DFT results

DFT-r2SCAN predicts that DyNi2B2 (C2/c) has an interband ε2 (3 eV) of 11 and an interband ε2 (5 eV) of 6.4.
DFT-r2SCAN predicts that La4Pd12Pt (Im-3m) has a calculated band gap of 0.00 eV.
DFT-r2SCAN gives Ho2Mn12P7 (P-6) a mean Bader basin volume (Ho) of 14.8 Å³, a mean Bader basin volume (Mn) of 11.4 Å³ and a mean Bader basin volume (P) of 18.2 Å³.
DFT-r2SCAN gives Mn3Ir (Pmmn) a states at the Fermi level of 0.55 per eV per atom.